First-principles data

According to r²SCAN, In$_2$LaS$_4$ (Cmcm) has a V/N of 23.3 A^3/atom.